Computed values

PBEsol+DMFT predicts that FeGa (Pm-3m) has an electronic heat capacity coefficient γ of 17.882 mJ/(mol K²).

PBEsol+DMFT predicts that tetragonal FeP (I4/mmm, no. 139) has an electronic heat capacity coefficient γ of 22.32 mJ/(mol K²).

PBEsol+DMFT predicts that Sc4Fe3Ru (Im-3m) has an electronic heat capacity coefficient γ of 53.240 mJ/(mol K²).

PBEsol+DMFT gives CrB (Cmcm) (+4.5% shear strain between [001] and [010]) an electronic heat capacity coefficient γ of 4.088 mJ/(mol K²).

PBEsol+DMFT predicts that TaNiGa (Cmcm) has an electronic heat capacity coefficient γ of 3.174 mJ/(mol K²).

PBEsol+DMFT predicts that cubic perovskite SrNbO3 (Pm-3m, no. 221) ((111) in-plane biaxial strain of -0.8%) has an electronic heat capacity coefficient γ of 4.130 mJ/(mol K²).

PBEsol+DMFT predicts that tetragonal NiIn6 (P4/mmm, no. 123) has an electronic heat capacity coefficient γ of 10.024 mJ/(mol K²).

PBEsol+DMFT gives tetragonal Ti3IrCo2 (P4/mmm, no. 123) an electronic heat capacity coefficient γ of 24.762 mJ/(mol K²).